When orthorhombic Ra<sub>2</sub>AgF<sub>8</sub> (space group No. 71) is calculated with r2SCAN meta-GGA, the electron density-of-states effective mass is 21 m_0, the effective density of states for electrons at T = 300 K is 2.4e+21 per cm³, the energy offset of the next same-spin conduction band is 0.72 eV, the hole effective mass is 3.8 m_0, the m<sub>dh</sub>* is 8.7 m_0 and the effective density of states for holes at T = 300 K is 6.5e+20 per cm³.
When monoclinic PtBrCl<sub>3</sub> (space group No. 9) is calculated with r2SCAN+rVV10, the electron density-of-states effective mass is 7.2 m_0, the effective density of states for electrons at T = 300 K is 4.9e+20 per cm³, the energy of the next conduction band above the lowest one is 0.00 eV, the hole effective mass is 3.8 m_0, the m<sub>dh</sub>* is 4.0 m_0 and the effective density of states for holes at T = 300 K is 2e+20 per cm³.
We ran r2SCAN meta-GGA on trigonal CsIrPbH<sub>6</sub> (space group No. 156) and found that its electron density-of-states effective mass is 2.7 m_0, its effective density of states for electrons at T = 300 K is 1.1e+20 per cm³, its energy of the next conduction band above the lowest one is 1.66 eV, its hole effective mass is 4.1 m_0, its m<sub>dh</sub>* is 12 m_0 and its effective density of states for holes at T = 300 K is 1.1e+21 per cm³.
We ran r2SCAN+rVV10 on Cs3MgBr5 (space group I4/mcm) and found that its electron density-of-states effective mass is 0.36 m_0, its effective density of states for electrons at T = 300 K is 5.3e+18 per cm³, its energy of the next conduction band above the lowest one is 1.32 eV, its hole effective mass is 4.4 m_0, its m<sub>dh</sub>* is 11 m_0 and its effective density of states for holes at T = 300 K is 9.4e+20 per cm³.